Calculated properties

crystal, symmetry, case, theory, remark, result
Ti3NbPd2, P4/mmm, -, r²SCAN, -, optical reflectivity R at 450 nm 49 %; optical reflectivity R at 550 nm 53 %; optical reflectivity R at 633 nm 62 %; optical reflectivity R at 650 nm 63 %
Gd6NiCl10, P-1, -, r2SCAN+rVV10, -, electron mass 22° off the a-axis 1.0 mₑ; electron effective mass at 15° from [101] 1.3 mₑ; me* at 12° from the (010) plane normal 2.7 mₑ
Cs3Ac3ThSe8, R-3m, at a temperature of 600 K, r2SCAN+rVV10, -, lattice thermal conductivity 0.65 W/(m·K); monoisotopic lattice thermal conductivity 0.65 W/(m·K); κL at 100 nm grain size 0.55 W/(m·K); lattice contribution to the thermal diffusivity 0.63 mm²/s; isochoric heat capacity per unit volume 1.03 MJ/(m³ K); anharmonic phonon linewidth as a percentage of phonon frequency (weighted by heat capacity) 4.3
CsAlMo2O8, P-3m1, conduction electrons, HSE06 with spin–orbit coupling, -, thermopower S with 1e+18 carriers/cm³ at room temperature -743 μV/K; thermopower S with 1e+19 carriers/cm³ at room temperature -544 μV/K; thermopower S with 1e+20 carriers/cm³ at room temperature -349 μV/K; thermopower S with 1e+21 carriers/cm³ at room temperature -166 μV/K
Sc4InSnC2, P-6m2, -, PBEsol, -, ΔHf -0.68 eV atom⁻¹
AgScF4, P21/c, hole-type charge carriers, r2SCAN with spin–orbit coupling, -, thermopower S with 1e+18 carriers/cm³ at room temperature 663 μV/K; thermopower S with 1e+19 carriers/cm³ at room temperature 465 μV/K; thermopower S with 1e+20 carriers/cm³ at room temperature 272 μV/K; thermopower S with 1e+21 carriers/cm³ at room temperature 112 μV/K
YCuSnSeS2, Cmcm, electrons, r2SCAN with spin–orbit coupling, "The undoped crystal's own electrons and holes change the coefficient by 10 μV/K or more up to 10¹⁸ per cm³ at 900 K, and the second set's often at heavier doping and lower temperature too. Those values hang on the gap, and on giving electrons and holes the same relaxation time. r2SCAN usually makes a gap too narrow", thermopower S with 1e+18 carriers/cm³ at room temperature -568 μV/K; thermopower S with 1e+19 carriers/cm³ at room temperature -370 μV/K; thermopower S with 1e+20 carriers/cm³ at room temperature -178 μV/K; thermopower S with 1e+21 carriers/cm³ at room temperature -35 μV/K
CaYAl, P63/mmc, -, r²SCAN, "metallic, and in good metals electrons carry most of the heat", B/G 1.30; speed of sound (longitudinal) 5.38 km s⁻¹; transverse speed of sound 3.32 km s⁻¹; mean sound speed 3.66 km s⁻¹; Debye temperature (ΘD) 361 K; minimum lattice thermal conductivity κ_min 0.73 W/(m·K)
Ca2SnTe3, Immm, -, r2SCAN+rVV10, -, hole eff. mass (b direction) 0.11 mₑ; effective hole mass along the crystallographic c axis 1.6 mₑ; hole eff. mass (a direction) 3.6 mₑ
YSI, Pmmn, -, r2SCAN+rVV10 shifted to the HSE06 gap, -, refractive index at 589 nm for light polarized along a 2.33; refractive index at 589 nm for light polarized along b 2.25; index of refraction along c at a wavelength of 589 nm 2.22
Sc3In3ZrSe8, R-3m, "Ni_{Zr} defect, optimal growth conditions for forming the defect", r2SCAN+rVV10 with HSE06 band edges, further charges may be stable, energy of formation for net charge -2 with the electron chemical potential at the VBM 2.16 eV; energy of formation for net charge -3 with the electron chemical potential at the VBM 2.71 eV; energy of formation for net charge -4 with the electron chemical potential at the VBM 3.33 eV
tetragonal Ba3In2O6(001)/tetragonal HgCdTe2(001) [zincblende (100)], -, -, r2SCAN+rVV10 with HSE06 band edges, -, barrier height for holes going from Ba3In2O6 to HgCdTe2 -1.11 eV; barrier height for electrons going from HgCdTe2 to Ba3In2O6 0.574 eV
La3RhPt2In3, P31m, "Sn_{In} defect, 1 of 9 replaced", HSE06, -, N(E) within ~0.4 eV of EF 0.563 states/eV per atom
Li5NiOF5, P4/mmm, -, r2SCAN+U, -, ΔHf -2.82 eV atom⁻¹
YSc2Sb3, I4/mmm, -, HSE06, -, calculated Eg (with SOC) 0.00 eV
Ca2BiTaO6, Cmc21, -, r²SCAN, -, magnitude of the Bi quadrupole coupling constant 260 MHz; highest Bi NQR frequency 42.8 MHz; Vzz at the Ta nucleus -22.6 ×10²¹ V/m²; η of the EFG at Ta 0.43; magnitude of the Ta quadrupole coupling constant 1733 MHz; highest Ta NQR frequency 364 MHz